Calculated properties

We ran DFT-HSE06 on Ta₃Cu₂ in I4/mmm, no. 139 and found that its volume of the conventional unit cell (Z = 2) is 157.1 Å³ and its volume per atom is 15.71 Å³.
We ran GFN1-xTB (tight binding) on WMo₃S₈ in P6̄m2, no. 187 (remark: doubtful: it relaxed to a cell whose proportions differ from the given one's by over 8%) and found that its volume of the conventional unit cell is 210.7 Å³, its number of formula units Z is 1 and its volume per atom is 17.56 Å³.
When TaRhCo₄ in F4̄3m, no. 216 is calculated with PET-OMat-S (machine-learned potential), the volume of the conventional unit cell is 297.2 Å³, the number of atoms in the cell is 24 and the volume per atom is 12.38 Å³.
When In₅P₂AsSb₂ in I4̄m2, no. 119 is calculated with PET-OMAD-S+D3(BJ) (machine-learned potential), the volume of the conventional unit cell is 569.4 Å³, the number of formula units Z is 2 and the volume per atom is 28.47 Å³.
When Ti₄WRh₃ in P4/mmm, no. 123 is calculated with DFT-r2SCAN, the volume of the conventional unit cell is 120.2 Å³ and the number of formula units Z is 1.
We ran PET-OMat-S (machine-learned potential) on MgMnO₂ in P4/mmm, no. 123 (remark: not the ground state) and found that its volume of the conventional unit cell is 42.78 Å³ and its number of atoms in the cell is 4.
When MgB₄ (magnesium tetraboride) in Pnma, no. 62 is calculated with r2SCAN+rVV10, the volume of the conventional unit cell (20 atoms) is 176.8 Å³ and the volume per atom is 8.840 Å³.
When Ag₂CO₂Br₂ in C2/m, no. 12 is calculated with r2SCAN+rVV10, the volume of the conventional unit cell (14 atoms) is 306.7 Å³.
When gamma-CuI in F-43m is calculated with DFT-HSE06, the volume of the conventional unit cell (Z = 4) is 226.5 Å³.
We ran PBEsol+D3 on 2H-tin disulfide in P3̄m1, no. 164 and found that its volume of the conventional unit cell is 65.62 Å³ and its number of formula units Z is 1.
We ran MACE-MPA-0 (machine-learned potential) on HfTa₃O₈ in Pmmm, no. 47 and found that its volume of the conventional unit cell (Z = 1) is 146.3 Å³ and its volume per atom is 12.19 Å³.
We ran PET-OMat-S (machine-learned potential) on CdZn₂S₃ in Cc, no. 9 and found that its volume of the conventional unit cell (Z = 4) is 528.2 Å³ and its volume per atom is 22.01 Å³.